Simulation summary

With r2SCAN with HSE06 band edges, we obtain for a Li-for-Sr substitution (LiSr) in monoclinic strontium dialuminate (SrAl<sub>4</sub>O<sub>7</sub>) (C2/c) (optimal growth conditions for forming the defect) (remark: further charges may be stable) a midgap formation energy of 1.54 eV.